Simulation summary

When CdGaSbTe [Pmn2_1] is calculated with HSE06+D3, the enthalpy of formation is -0.30 eV per atom.
When Ca3Ce2ZrN6 [C2/m] (T = 300 K) is calculated with DFT-r2SCAN, the median free path of the heat carriers is 43 nm, the median v_g of heat-carrying phonons is 3.8 km s⁻¹ and the median lifetime of heat-carrying phonons is 9.7 ps.
When Sr3MoO6 [C2/m] is calculated with DFT-PBEsol, the lowest q = 0 optical phonon frequency ν_opt (minus sign if imaginary) is 11.23 cm⁻¹.
When Rb2RhBr2Cl4 [I4/mmm] is calculated with r2SCAN+rVV10, the average interband dielectric loss factor ε″ over the 800–2500 nm band is 0.61.
When Ba2MnAlS5 [Cmc2_1] is calculated with r2SCAN+rVV10, the zz component of the Mn electric-field-gradient tensor in its principal axis system is 2.88 ×10²¹ V/m², the EFG asymmetry parameter η at the Mn site is 0.73, the magnitude of the Mn quadrupole coupling constant is 23.0 MHz, the max. NQR freq. (Mn) is 6.37 MHz, the zz component of the Al electric-field-gradient tensor in its principal axis system is -1.65 ×10²¹ V/m² and the EFG asymmetry parameter η at the Al site is 0.03.
We ran DFT-r2SCAN on Sc4GaSnC2 [P-6m2] and found that its 11 component of the elastic stiffness tensor in Voigt notation is 202 GPa, its 12 component of the elastic stiffness tensor in Voigt notation is 61.2 GPa, its 13 component of the elastic stiffness tensor in Voigt notation is 35.5 GPa, its 33 component of the elastic stiffness tensor in Voigt notation is 215 GPa and its 44 component of the elastic stiffness tensor in Voigt notation is 58.5 GPa.
We ran DFT-r2SCAN on Se in place of N at the interface of Pt(311) on GaN(10-10) (2.02×10¹⁴ per cm²) (remark: a lone dopant may differ; an idealized interface; this method failed its lab check on Si and Ge) and found that its E_rel (N site, GaN interior, main interface site = 0) is 3.10 eV, its substitutional impurity energy on the nitrogen site in the sixth atomic plane of GaN, referenced to the principal interface site is 2.62 eV, its energy difference (N site in the 3rd atomic plane of GaN minus main interface site) is 1.19 eV and its energy on the N site in the first atomic layer of GaN relative to the main interface site is 0.00 eV.
When BaMg3Zn2 [P6/mmm] (spin-orbit: if heavy) is calculated with DFT-r2SCAN, the lowest principal resistivity ρ_min at 300 K (phonon scattering only) is 15.77 μΩ cm, the electrical resistivity anisotropy ratio (max/min) is 1.81, the r2SCAN Ziman electron-phonon resistivity at 77 K, SOC-corrected where applicable is 4.34 μΩ cm, the temperature coefficient of the phonon-limited resistivity at 300 K (r2SCAN, with any spin-orbit correction) is 0.351 % per K, the Drude relaxation time at 300 K (r2SCAN, with any spin-orbit correction) is 8.1 fs and the r2SCAN plasma energy including any spin-orbit correction is 5.19 eV.
We ran DFT-r2SCAN on the (111) surface of GdAg2In [Fm-3m] (ending in Gd over Ag) and found that its vacuum work function is 2.60 eV.
We ran DFT-r2SCAN on K2BaIrO5 [Immm] (under an applied pressure of 6 GPa) and found that its a is 3.795 Å, its b-axis length is 5.778 Å, its lattice parameter c is 12.21 Å, its ρ_calc is 6.049 g/cm3, its average nearest-neighbor distance ⟨d_NN⟩ is 2.159 Å and its minimum first-shell distance around Ir is 1.898 Å.
We ran r2SCAN+rVV10 on GaCrSe3 [Cmc2_1] and found that its enthalpy of formation is -0.77 eV per atom.
We ran r2SCAN with HSE06 band edges on the Ti(Ta) defect in tetragonal Ba2YTaO6 (at the allowed chemical potentials that minimize its formation energy) and found that its charge-state +2 formation energy (E_F at the VB maximum) is 0.18 eV, its charge-state +1 formation energy (E_F at the VB maximum) is 0.13 eV, its charge-state 0 formation energy (E_F at the VB maximum) is 1.08 eV, its charge-state -1 formation energy (E_F at the VB maximum) is 2.06 eV and its charge-state -2 formation energy (E_F at the VB maximum) is 7.05 eV.
We ran r2SCAN+rVV10 on V(110) on Sn-ended Ti2SnC(0001) (211 MAX structure) and found that its interfacial cleavage energy is 3.38 J/m², its effective work of adhesion min(W_sep, 2γ_metal) is 3.38 J/m², its contact angle is 81.0 ° and its equilibrium interfacial distance d_0 is 2.37 Å.
We ran DFT-r2SCAN on the (100) surface of NdRhSi3 [I4mm] (ending in NdRhSi3 over NdRhSi3) and found that its outward relaxation of surface Si atoms relative to the slab center is -0.02 Å, its outward relaxation of surface Rh atoms relative to the slab center is -0.07 Å and its outward relaxation of surface Nd atoms relative to the slab center is -0.16 Å.
When Li2SO4 [Cmcm] is calculated with DFT-r2SCAN, the 11 component of the elastic stiffness tensor in Voigt notation is 109 GPa, the 12 component of the elastic stiffness tensor in Voigt notation is 30.0 GPa, the 13 component of the elastic stiffness tensor in Voigt notation is 25.2 GPa, the 22 component of the elastic stiffness tensor in Voigt notation is 115 GPa, the 23 component of the elastic stiffness tensor in Voigt notation is 45.0 GPa and the 33 component of the elastic stiffness tensor in Voigt notation is 145 GPa.
We ran r2SCAN+rVV10 on trigonal zirconium disulfide (0001) grown on cubic rubidium auride oxide (110) and found that its work of separation (WoS) is 0.568 J/m² and its shortest nearest-neighbour distance across the interface is 3.14 Å.
We ran DFT-r2SCAN on LaNiAl3 [Pnma] and found that its magnitude of the Ni quadrupole coupling constant is 8.54 MHz and its max. NQR freq. (Ni) is 4.28 MHz.
We ran r2SCAN+rVV10 on La4TeS3 [P6_3/mmc] and found that its ⟨q_Bader⟩(La) is 1.54 e, its ⟨q_Bader⟩(Te) is -1.35 e and its ⟨q_Bader⟩(S) is -1.60 e.
When InGa5As4 [R3m] is calculated with r2SCAN+rVV10, the zz component of the In electric-field-gradient tensor in its principal axis system is -29.0 ×10²¹ V/m², the EFG asymmetry parameter η at the In site is 0.00, the magnitude of the In quadrupole coupling constant is 542 MHz and the max. NQR freq. (In) is 90.3 MHz.
When Cs2Na2CeSe4 [C2/m] is calculated with r2SCAN+rVV10, the nearest-neighbour Na–Se distance is 2.75 Å, the nearest-neighbour Ce–Se distance is 2.88 Å and the nearest-neighbour Cs–Se distance is 3.58 Å.
We ran DFT-HSE06 on the Tl(Al) defect in a-O-Al (40 at.% Al, balance O) (arithmetic mean over sites) (remark: this method missed its lab check; a learned potential made the glass; only 2 of 6 sites gave a value) and found that its ε_vert(+1→0) − E_VBM is 1.88 eV and its E_C − E_t, vertical transition +1 → 0 is 3.67 eV.
We ran r2SCAN+rVV10 on SrCaY2Se4 [P2/m] and found that its unscreened plasma frequency is 4.23 eV, its v_F,rms is 6.92 ×10⁵ m/s, its bulk resistivity × electron mean free path is 19.8 ×10⁻¹⁶ Ω m², its ω_p,min is 3.51 eV, its largest principal value of ω_p is 4.60 eV and its ρλ along the most favorable axis is 17.0 ×10⁻¹⁶ Ω m².
When Pd2AuAg2In2 [C2/m] is calculated with DFT-r2SCAN, the a is 9.281 Å, the b-axis length is 4.158 Å and the lattice parameter c is 6.479 Å.
We ran DFT-HSE06 on Na2RuClBr5 [I4mm] (remark: doubtful) and found that its computed bandgap is 1.83 eV.
We ran DFT-r2SCAN on Ta4WGeB2 [I4/mcm] and found that its total DOS at the Fermi energy calculated with SOC is 0.18 per eV per atom.
When the (001) surface of AuAl [P4/nmm] (10.5 Å film) is calculated with DFT-r2SCAN (remark: doubtful), the N(E) within ~0.2 eV of E_F is 0.242 states/eV per atom.
We ran DFT-r2SCAN on SrCuF4 [I4_1/a] and found that its distance to the convex hull is 74 meV atom⁻¹, its energy of cohesion is 4.51 eV per atom and its ρ_calc is 4.40 g/cm3.
We ran DFT-r2SCAN on the In2BiAs (102) surface [I-42d] and found that its surface formation energy is 0.42 J/m².
When HfPtZn11 [C2/m] is calculated with DFT-r2SCAN, the interband part of Im ε(ω) at a photon energy of 0.5 eV is 84, the interband part of Im ε(ω) at a photon energy of 0.75 eV is 67, the interband part of Im ε(ω) at a photon energy of 1 eV is 47, the interband part of Im ε(ω) at a photon energy of 1.25 eV is 32, the interband part of Im ε(ω) at a photon energy of 1.5 eV is 24 and the interband part of Im ε(ω) at a photon energy of 2 eV is 20.
When NbAsO3 [P2_1] is calculated with r2SCAN+rVV10, the computed bandgap is 0.00 eV.
When La2RhPtZn4 [Amm2] is calculated with DFT-r2SCAN, the unscreened plasma frequency is 4.03 eV, the v_F,rms is 5.23 ×10⁵ m/s, the bulk resistivity × electron mean free path is 16.9 ×10⁻¹⁶ Ω m², the ω_p,min is 3.32 eV, the largest principal value of ω_p is 4.90 eV and the ρλ along the most favorable axis is 11.5 ×10⁻¹⁶ Ω m².
We ran DFT-HSE06 on Pr3OsO7 [Cmcm] (remark: 4f levels left out) and found that its computed min. direct gap is 2.47 eV.